compound & symmetry & theory & result \\
\hline
Al4Ga4P5As3 & Cm, No. 8 & PET-OMat-S (machine-learned potential) & volume of the unit cell 699.7 Å³; number of formula units Z 2 \\
HfTiAgCu & P4mm, No. 99 & mBEEF & volume of the unit cell 66.00 Å³; number of formula units Z 1 \\
Ti2AlC & R3m & MACE-MPA-0 (machine-learned potential) & volume of the unit cell (hexagonal axes, Z = 3) 166.5 Å³ \\
hcp Ru & P63/mmc & r2SCAN meta-GGA & volume of the unit cell 27.10 Å³; number of atoms in the cell 2 \\
Rb3Ca2I2Cl5 & I4/mmm & r2SCAN+rVV10 & volume of the unit cell (Z = 2) 818.6 Å³; volume per atom 34.11 Å³ \\
Sn3Ge2Si3 & Cm & GFN1-xTB (tight binding) & volume of the unit cell 421.5 Å³; number of formula units Z 2 \\
Mn3Si4 & I4/mmm & PET-OMat-S (machine-learned potential) & volume of the unit cell (Z = 2) 156.7 Å³; volume per atom 11.20 Å³ \\
Cs2I3BrF2 & I4mm, No. 107 & r2SCAN+rVV10 & volume of the unit cell 578.5 Å³; number of formula units Z 2 \\